Formula & Space group & Functional & Result \\
\hline
hexagonal boron arsenide & No. 187 & rev-vdW-DF2 & cell volume V 74.20 Å³; number of atoms in the cell 4; volume per atom 18.55 Å³ \\
SnSe & P63/mmc & DFT (LDA) & volume of the conventional unit cell (Z = 2) 103.9 Å³ \\
trigonal Mg1 O6 Os1 Pb1 & No. 149 & DFT-r2SCAN & cell volume 118.1 Å³; number of formula units Z 1 \\
tetragonal Ce1 Hf1 O4 & No. 123 & DFT-PBE & volume of the unit cell (6 atoms) 72.97 Å³ \\
Tm5PdGe2 & Cmcm & DFT-r2SCAN & unit cell volume (Z = 4) 755.2 Å³ \\
rhombohedral As4 Ge3 Zr1 & No. 166 & DFT-r2SCAN & unit cell volume (hexagonal axes, Z = 3) 488.9 Å³ \\
rhombohedral Ac1 H6 Rh1 & No. 166 & DFT-r2SCAN & conventional cell volume (hexagonal axes) 242.9 Å³; number of atoms in the cell 24; volume per atom 10.12 Å³ \\
monoclinic As6 Mn1 Ru1 & No. 12 & DFT-r2SCAN & volume of the unit cell 628.5 Å³; number of formula units Z 4; volume per atom 19.64 Å³ \\